Computed values

r2SCAN+rVV10 with HSE06 band edges gives a substitutional Sb dopant (Sb$_{\mathrm{Te}}$) in trigonal Te (in the growth that favours it most) an E$_{f}$(q = 0, E$_{F}$ = E$_{VBM}$) of 0.63 eV and an E$_{f}$(q = -1, E$_{F}$ = E$_{VBM}$) of 0.63 eV.
MACE-MPA-0 (machine-learned potential) gives tetragonal Pt$_{2}$Ni$_{2}$GeSi (P4mm, no. 99) a formation enthalpy of -0.49 eV per atom.
r2SCAN+rVV10 predicts that P-6m2 NbN(10-10) on P213 RhSi(100) has a work of separation W$_{sep}$ of 2.09 J/m2, a shortest film–substrate distance of 1.80 Å and an interfacial contact potential of 0.869 eV.
r²SCAN gives orthorhombic Mn$_{2}$Pt$_{5}$Zn (Pbam, no. 55) a bulk modulus K of 208 GPa.
r2SCAN+rVV10 predicts that hexagonal Co$_{2}$SbTe$_{2}$ (P6$_{3}$/mmc, no. 194) has a lightness (L*) of 73, a CIELAB a* of 4, a b* of -3 and a metric chroma C*$_{ab}$ of 5.
r2SCAN+rVV10 gives orthorhombic Rb$_{6}$H$_{4}$Se (Cmcm, no. 63) an energy separation ΔE to the next valence band of 0.00 eV.
r²SCAN predicts that monoclinic KInP$_{2}$S$_{7}$ (C2, no. 5) has a bulk modulus K of 19 GPa.
HSE06 predicts that tetragonal K$_{3}$NaSn$_{3}$Se$_{8}$ (P4/nbm, no. 125) has a volume per atom of 31.8 Å³ per atom.
r²SCAN gives monoclinic Y$_{4}$TeS$_{5}$ (C2/m, no. 12) a computed smallest direct band-gap energy E$_{g}$,dir of 0.68 eV.
SevenNet-0 (machine-learned potential) gives hexagonal TaAuAl (P$\bar{6}$2m, no. 189) an isotropic shear modulus μ (Hill approximation) of 17.28 GPa, an E$_{Hill}$ of 49.84 GPa, a C11 of 176.4 GPa, a C12 of 155.5 GPa, a C13 of 131.7 GPa and a C33 of 142.8 GPa.
r²SCAN gives tetragonal Nb$_{5}$CrMn$_{4}$ (P4/mmm, no. 123) a single-crystal elastic constant C11 of 425 GPa, a single-crystal elastic constant C12 of 123 GPa, a single-crystal elastic constant C13 of 116 GPa, a single-crystal elastic constant C33 of 406 GPa, a single-crystal elastic constant C44 of 72.7 GPa and a single-crystal elastic constant C66 of 73.4 GPa.
r²SCAN predicts that a neutral Cu vacancy in Zr6Cu7Zn16 (Fm-3m) (site 4a at 0 0 0, Cu-rich) has a defect formation energy without geometry optimisation of 1.08 eV and a Δμ$_{tot}$ of 0.0 μB.
r²SCAN predicts that Ca2MnIr4P3 (P-4m2) has a shortest Ir–P bond length of 2.27 Å, a shortest Mn–Ir bond length of 2.43 Å and a shortest Ca–Ir bond length of 3.08 Å.
PET-OMat-S (machine-learned potential) gives tetragonal Mg$_{4}$RuCu$_{3}$ (P4/mmm, no. 123) a formation enthalpy of -0.02 eV per atom.
r²SCAN predicts that the (210) surface of V8N (P42/mnm) (ending in V (out of 3 V) over V, N and 3 V) has a vacuum work function of 4.01 eV.
HSE06 with spin–orbit coupling gives electrons in Sr2SiO4 (Fddd) a maximum power factor per unit relaxation time (PF/τ) at 300 K of 2.7 ×10¹⁰ W/(m K² s), a maximum power factor per unit relaxation time (PF/τ) at 600 K of 7.6 ×10¹⁰ W/(m K² s) and a maximum power factor per unit relaxation time (PF/τ) at 900 K of 14 ×10¹⁰ W/(m K² s).
r2SCANh gives CaB$_{2}$O$_{4}$-I a computed VBM–CBM gap of 6.87 eV.
r²SCAN gives tetragonal AcRhPO (P4/nmm, no. 129) a 6d-projected local density of states at the Fermi level per eV per actinium atom of 0.12, a 5f-projected local density of states at the Fermi level per eV per actinium atom of 0.046, a 4d-projected local density of states at the Fermi level per eV per rhodium atom of 0.55, a 3p-projected local density of states at the Fermi level per eV per phosphorus atom of 0.34 and a 2p-projected local density of states at the Fermi level per eV per oxygen atom of 0.025.
r2SCAN+rVV10 predicts that the (001) surface of tetragonal Cs$_{2}$In$_{2}$Sb$_{2}$I (I4/mmm, no. 139) has a surface energy of 0.26 J/m2.
r²SCAN gives NaMg2V3O10 (P-1) a shear modulus of 38.8 GPa, a Young's modulus of elasticity of 99.7 GPa, a Poisson's ratio σ of 0.29, a mass per unit volume of 3.18 g/cm3, a bulk modulus of 76.6 GPa and a universal elastic anisotropy index of 0.37.
r2SCAN+U gives BaFeIrO6 (P312) a magnetic moment per atom of 0.00 Bohr magnetons per atom.
mBEEF gives tetragonal CuSc$_{2}$ZrO (P4/mmm, no. 123) a volume per atom of 16.4 Å³ per atom.
HSE06 predicts that monoclinic ZnScGaZrN$_{4}$ (Pc, no. 7) has a computed smallest direct band-gap energy E$_{g}$,dir of 4.30 eV and a computed electronic band gap E$_{g}$ with SOC included of 3.90 eV.
r²SCAN gives orthorhombic CaBePu$_{2}$N$_{4}$ (Cmcm, no. 63) a shortest Be–N bond length of 1.66 Å, a shortest Pu–N bond length of 2.24 Å and a shortest Ca–N bond length of 2.64 Å.